| formula | symmetry | theory | remark | result |
|---|---|---|---|---|
| Cs₂TeOF₄ | Cmcm | r²SCAN+rVV10 | - | magnetic moment 0.00 μB per formula unit |
| MgMnF₆ | R3̄ | r²SCAN+U | the magnetic order is undecided | total spin moment per formula unit 3.00 μB |